Computed values

Zn<sub>3</sub>SeS<sub>2</sub> (Cc, monoclinic) / perturbation theory (r2SCAN) / ε<sub>∞</sub> (AMSET input) 5.8
lanthanum platinum germanide LaPtGe (I4<sub>1</sub>md, tetragonal) / the learned potential PET-MAD (at r2SCAN's structures) / E<sub>f</sub> (MLIP) -1.206 eV per atom / MLIP pressure at the DFT cell -0.4 GPa
strontium tin arsenide SrSnAs<sub>2</sub> (C2/c, monoclinic) / r2SCANh / cell volume per atom 30 A^3/atom
barium palladium silver germanide Ba<sub>2</sub>Pd<sub>6</sub>AgGe (C2/m, monoclinic) / r²SCAN / bulk modulus 72 GPa
intermetallic MgZrBi<sub>2</sub> (P4/mmm, tetragonal) / r2SCAN+rVV10 / modulus of rigidity 29.6 GPa / tensile modulus 77.7 GPa / negative ratio of transverse to axial strain 0.31 / crystal density 8.93 g cm⁻³ / incompressibility K 69.1 GPa / universal elastic anisotropy (A<sub>U</sub>) 1.2
intermetallic Fe<sub>3</sub>CoPd<sub>2</sub> (C2/m, monoclinic) / rVV10 / DOS within ~0.2 eV of E<sub>F</sub> 0.817 states/eV per atom / spin polarisation near the Fermi level -60.67 % / largest on-site spin moment 2.764 μB
Rb2In2(Te4O10)(TeO3)2 (P-1) / r²SCAN / ⟨q<sub>Bader</sub>⟩(Rb) 0.90 e / ⟨q<sub>Bader</sub>⟩(In) 2.05 e / ⟨q<sub>Bader</sub>⟩(Te) 2.32 e / ⟨q<sub>Bader</sub>⟩(O) -1.24 e
BeSnAsP (I2<sub>1</sub>2<sub>1</sub>2<sub>1</sub>, orthorhombic), Tb dopant on a Sn site, growth conditions most conducive to defect formation / r2SCAN with HSE06 band edges / defect formation energy with E<sub>F</sub> halfway between the VBM and CBM 2.09 eV